Calculations on Cu1 O5 Ru1 [No. 10] with r2SCAN+rVV10 yield a unit cell volume of 1529 Å³ and a number of atoms in the cell of 140. With PET-OMat-S (machine-learned potential), we obtain for Ga5 In1 La2 Sc4 [No. 139] a unit cell volume of 528.6 Å³, a number of atoms in the cell of 24 and a volume per atom of 22.03 Å³. With r²SCAN, we obtain for Na6Ga19N18 [P3m1] a conventional cell volume of 598.6 Å³ and a number of atoms in the cell of 43. Calculations on RhNiAl2 [P4/mmm] with MACE-MPA-0 (machine-learned potential) yield a unit cell volume of 51.21 Å³ and a number of atoms in the cell of 4.